Calculations on BaTaSbO6 (space group P312) with DFT-LDA yield a cell volume (Z = 1) of 136.5 Å³.
Calculations on wurtzite SiGe with WC yield a unit cell volume (4 atoms) of 84.94 Å³.
Calculations on tetragonal Mo3MnRu2 (space group P4/mmm) with r²SCAN yield a cell volume V (Z = 1) of 87.91 Å³.
With r²SCAN+rVV10, we obtain for monoclinic Pb3SnSe4 (space group C2/m) a unit-cell volume (16 atoms) of 454.6 Å³.
With vdW-DF2, we obtain for delafossite PtCoO2 a unit-cell volume (hexagonal axes, Z = 3) of 136.8 Å³.
With GGA-PBEsol, we obtain for cubic CuIn2 (space group Fm-3m) a volume of the unit cell (Z = 4) of 245.7 Å³.
With r²SCANh, we obtain for LiCuMgS2 (space group P3m1) a cell volume V (5 atoms) of 77.70 Å³.
With r²SCAN, we obtain for orthorhombic Sc6PtAg5 (space group Immm) a cell volume V (Z = 2) of 467.5 Å³ and a volume per atom of 19.48 Å³.
With GGA-PBEsol, we obtain for hexagonal Mg4AsI5 (space group P-62m) a volume of the unit cell of 350.0 Å³ and a number of atoms in the cell of 10.
With r²SCAN, we obtain for tetragonal Y5Al2Sn (space group I4/mcm) a unit-cell volume of 878.7 Å³, a number of atoms in the cell of 32 and a volume per atom of 27.46 Å³.
With GGA-PBE, we obtain for ErMn8Si3 (space group C2/c) a unit cell volume of 607.2 Å³ and a number of formula units Z of 4.
Calculations on monoclinic RaPbW2O8 (space group C2) with r²SCAN yield a unit cell volume of 401.0 Å³, a number of atoms in the cell of 24 and a volume per atom of 16.71 Å³.
With GFN1-xTB (tight binding), we obtain for hexagonal Ge3Si (space group P6_3mc) a cell volume (8 atoms) of 189.7 Å³.
With r²SCAN, we obtain for monoclinic Sc2InYN4 (space group C2/m) a conventional cell volume of 201.2 Å³ and a number of atoms in the cell of 16.
With r²SCAN, we obtain for hexagonal EuAuSi (space group P-6m2) a volume of the conventional unit cell (3 atoms) of 69.03 Å³.
With r²SCAN, we obtain for orthorhombic Ag2Co2Te5Se (space group Pmmn) a volume of the conventional unit cell (20 atoms) of 485.6 Å³ and a volume per atom of 24.28 Å³.
Calculations on triclinic BiGa24Al7N32 (space group P1) with r²SCANh yield a volume of the unit cell (Z = 1) of 723.2 Å³.
With r²SCAN, we obtain for triclinic Ba2Ca4AlPb (space group P-1) a unit cell volume (16 atoms) of 645.7 Å³.
Calculations on LaCo2Pt3 (space group P6/mmm) with GGA-PBE yield a cell volume V of 103.8 Å³ and a number of atoms in the cell of 6.
With r²SCAN, we obtain for monoclinic Ca2Zr3O8 (space group P2_1) a unit cell volume of 1016 Å³ and a number of formula units Z of 6.
Calculations on monoclinic LaCr3 (space group C2/m) with r²SCAN yield a unit-cell volume (24 atoms) of 505.7 Å³ and a volume per atom of 21.07 Å³.
With r²SCAN+rVV10, we obtain for orthorhombic CeTe2S (space group Cmcm) a unit-cell volume (Z = 4) of 450.1 Å³ and a volume per atom of 28.13 Å³.
With r²SCAN, we obtain for Mg3Ga4Al2 (space group C2/m) a volume of the conventional unit cell (Z = 2) of 348.7 Å³ and a volume per atom of 19.37 Å³.
With MACE-MPA-0 (machine-learned potential), we obtain for tetragonal RuAl2 (space group I4/mmm) a volume of the conventional unit cell of 82.72 Å³ and a number of formula units Z of 2.